Simulation summary

trigonal AlSi$_2$Sr (P-3m1) was studied in r2SCAN meta-GGA, where its mean interband ε2 from 800 to 2500 nm equals 5.8.

Within r2SCAN meta-GGA, tetragonal Nd$_2$Re$_3$Si$_5$ (P4/mnc) is found to have a mean interband ε2 from 800 to 2500 nm of 26.

LaCo2B2N (I4/mmm) was studied in r2SCAN meta-GGA, where its mean interband ε2 from 800 to 2500 nm equals 28.

orthorhombic Ni$_4$P$_4$Y$_3$ (Immm) was studied in r2SCAN meta-GGA, where its mean interband ε2 from 800 to 2500 nm equals 27.